Calculated properties

Hole-type charge carriers in InPSZn [R3m] was studied in HSE06 with spin–orbit coupling, where its thermoelectric power at 300 K and a carrier density of 1e+18 cm⁻³ equals 443 μV K⁻¹, its thermoelectric power at 300 K and a carrier density of 1e+19 cm⁻³ equals 259 μV K⁻¹, its thermoelectric power at 300 K and a carrier density of 1e+20 cm⁻³ equals 130 μV K⁻¹ and its thermoelectric power at 300 K and a carrier density of 1e+21 cm⁻³ equals 38 μV K⁻¹.